Calculated properties

Crystal; Symmetry; Theory; Remark; Result
Sr2In3N2; Immm; DFT (r2SCAN); -; "cell volume 298.1 Å³; number of atoms in the cell 14"
Rb2YCuCl6; Fm-3m; DFT (PBEsol); -; unit cell volume (Z = 4) 1051 Å³
Mn3As; Pm-3n; MS-PBEl; doubtful; "conventional cell volume 96.81 Å³; number of formula units Z 2"
Cd3Mn3S2Se4; P-3m1; DFT (PBEsol); not the ground state; "volume of the conventional unit cell 233.5 Å³; number of atoms in the cell 12"
AgIn2; Fm-3m; DFT (r2SCAN); -; "unit cell volume 289.7 Å³; number of atoms in the cell 12"
Ta2NbMoCo8; P3m1; PET-OMat-S (machine-learned potential); -; "unit cell volume 149.9 Å³; number of atoms in the cell 12"
LiAlGeO4; P6_422; r2SCAN+rVV10; -; volume of the unit cell (21 atoms) 289.4 Å³
AgMgGaSe3; Cm; r2SCAN+rVV10; -; "conventional cell volume 301.0 Å³; number of formula units Z 2"
CdCN2; R-3m; HSE06+D3; -; "cell volume V (hexagonal axes, 12 atoms) 156.0 Å³; volume per atom 13.00 Å³"
Cr2AlC MAX phase; -; r2SCAN, at 300 K with vibrations; -; "unit-cell volume (8 atoms) 91.36 Å³; volume per atom 11.42 Å³"
Zn4GeS6; Cc; DFT (PBEsol); -; cell volume (44 atoms) 868.9 Å³
TiNbCo5Pt; Pmm2; DFT (PBEsol); -; "conventional cell volume 94.98 Å³; number of atoms in the cell 8"
ScW2Mo; F-43m; DFT (r2SCAN); -; unit cell volume (Z = 4) 264.6 Å³
Rb2CoPdCl6; P-3m1; r2SCAN+U+rVV10; -; "conventional cell volume (20 atoms) 487.4 Å³; volume per atom 24.37 Å³"
L-SbOF; Pnma; r2SCAN+D4; -; "cell volume 196.6 Å³; number of atoms in the cell 12"
Mo; -; DFT (PBEsol); -; cell volume (2 atoms) 30.67 Å³
YAgTe2; P-42_1m; DFT (PBEsol); -; "cell volume V 225.4 Å³; number of formula units Z 2"
AcTaO4; P2/c; DFT (r2SCAN); -; "unit cell volume 177.0 Å³; number of atoms in the cell 12"
YInN2; P-4m2; DFT (PBEsol); -; "unit cell volume 66.38 Å³; number of atoms in the cell 4"
Rb2BaOsO6; C2/m; DFT (r2SCAN); -; unit cell volume (Z = 2) 352.4 Å³
Ca4Pd2Pt3Au3; C2/m; DFT (r2SCAN); -; "unit cell volume 468.7 Å³; number of formula units Z 2"
NbWSi4; C2/m; PET-MAD-S 1.6 (machine-learned potential); -; volume of the conventional unit cell (Z = 2) 166.7 Å³
CsNa2H3; I4/mmm; DFT (r2SCAN); -; "unit cell volume (12 atoms) 234.2 Å³; volume per atom 19.52 Å³"
Ni9Ga2Ge; P-3m1; PET-OMat-S (machine-learned potential); -; conventional cell volume (12 atoms) 136.7 Å³